Compound  Symmetry  Theory  Result
ZnIn2  Fm-3m  r²SCAN  unscreened plasma frequency 8.79 eV; root mean square (RMS) electron velocity on the Fermi surface 14.1 ×10⁵ m/s; electrical resistivity times electron MFP 9.26 ×10⁻¹⁶ Ω m²
fcc Rh(100) grown on tetragonal BaHfN2(001)  -  r2SCAN+rVV10  shortest interatomic distance across the interface 1.96 angstrom; interface dipole potential 3.58 eV